Simulation summary

SnWS2Se2 (P-3m1) | rev-vdW-DF2 | unit cell volume: 130.4 Å³ | number of formula units Z: 1
Bi3NbO7 (P-1) | DFT-r2SCAN | unit cell volume: 327.8 Å³ | number of formula units Z: 2
Y3Ni3Ga8 (#71) | DFT-r2SCAN | unit cell volume (28 atoms): 473.8 Å³
Mn2Pd5In (#55) | DFT-r2SCAN | unit cell volume: 247.8 Å³ | number of formula units Z: 2 | volume per atom: 15.49 Å³